DFT results

compound; space group; method; result
GeSiS4; I-4; DFT (LDA); "conventional cell volume 257.0 Å³; number of formula units Z 2"
Au2MgSiS3Se; Cm; DFT-PBEsol; "cell volume (16 atoms) 339.7 Å³; volume per atom 21.23 Å³"
MgSnNi2; Fm-3m; r2SCAN-L; conventional cell volume (16 atoms) 230.8 Å³
dhcp aluminum; P6_3/mmc, no. 194; CHGNet 0.3.0 (machine-learned potential); "cell volume V 66.34 Å³; number of atoms in the cell 4"